With evGW@r2SCAN, we obtain for Li2SnGeSe4 (I-42m) a theoretical smallest direct gap of 2.215 eV.
With r²SCAN, we obtain for Co7Pd (P-6m2) a theoretical band gap of 0.0 eV.
With r²SCAN, we obtain for tetragonal ZrMnIn5 (P4/mmm) a magnetic moment of 0.0 μB/atom.
Calculations on Th6Mn23-type Hf6Co23 with r²SCAN yield a formation energy of -0.2 eV/atom.